r2SCAN + SOC predicts that hole carriers in C4H6N11NaO2 (space group C2/c) has a Seebeck coefficient at 600 K and a carrier concentration of 1e+18 cm⁻³ of 701 μV K⁻¹, a Seebeck coefficient at 600 K and a carrier concentration of 1e+19 cm⁻³ of 503 μV K⁻¹, a Seebeck coefficient at 600 K and a carrier concentration of 1e+20 cm⁻³ of 306 μV K⁻¹ and a Seebeck coefficient at 600 K and a carrier concentration of 1e+21 cm⁻³ of 112 μV K⁻¹.
PET-OMat-S (machine-learned potential) gives SrMoO3 (space group Imma) (-0.75% uniaxial strain along [001]) a V/N of 13.3 Å³ per atom.
r2SCAN + SOC gives Li(O2)4 (space group R-3m) a magnetocrystalline anisotropy coefficient of -0.29 MJ/m³, a MAE of -0.025 meV per magnetic atom and a spin magnetisation of 0.32 T.
r2SCAN+rVV10 predicts that CsLiCl2 (space group P4/nmm) has a G-modulus of 9 GPa and a Young's modulus of 24 GPa.
r2SCAN predicts that Zr3Si2 on top of Si(001), with O segregated at the interface has an interfacial energy γ of -0.27 J/m2.
r2SCAN predicts that MnSnSb (space group Fmmm) has a real part of the relative permittivity at 633 nm of -12 and an ε″(633 nm) of 32.
r2SCAN gives CaAlSiO4F (space group C2/c) a stiffness coefficient c44 of 53.4 GPa, a stiffness coefficient c55 of 101 GPa, a stiffness coefficient c66 of 92.6 GPa, a stiffness coefficient c15 of 54.4 GPa, a stiffness coefficient c25 of 7.0 GPa and a stiffness coefficient c35 of 4.7 GPa.
QSGW gives Ge (r2SCAN-optimized structure) a computed smallest valence-to-conduction band separation at the same k-point of 1.02 eV.
r2SCAN+rVV10 predicts that Ba3AsN (space group P6_3/mmc) (remark: elastically unstable) has a ρ of 5.58 g/cm^3.
r2SCAN+rVV10 gives Ba4Te3F2 (space group C2/m) a m*_DOS (electrons) of 0.57 m0, an effective density of states in the conduction band at 300 K of 1.1e+19 cm^-3, an energy difference between the first and second conduction bands of 0.91 eV, a hole mass of 0.92 m0, a mh* (DOS) of 2.5 m0 and a Nv at 300 K of 1e+20 cm^-3.
r2SCAN+rVV10 gives Ba2LaGaSe5 (space group P-1) a linear pressure coefficient of Eg of -76.3 meV/GPa, a computed bandgap volume deformation potential αV of 2.73 eV, a computed change in the smallest direct energy gap per unit volumetric strain of 2.63 eV and a B of 35.8 GPa.
r2SCAN gives SrLaPt2Zn2 (space group P-3m1) a lowest optical phonon frequency at Γ (imaginary shown as negative) of 54.80 cm⁻¹.
r2SCAN+rVV10 gives C15 RbBi2 a B0 of 34 GPa.
r2SCAN predicts that SrSF (space group Cmce) has an absolute value of eQV_zz/h at the sulfur nucleus of 44.7 MHz, a max. NQR freq. (S) of 22.4 MHz, a Vzz at the F nucleus of -0.67 ×10²¹ V/m² and a ηQ(F) of 0.46.
HSE06 predicts that Ru2Ni4CoCu (space group C222) has a formation energy per atom of 0.41 eV/atom.
r2SCAN gives RbLuP2O7 (space group P21/c) an energy above the convex hull of 0.0 meV per atom, an atomization energy per atom of 5.79 eV/atom and a ρ of 4.17 g/cm^3.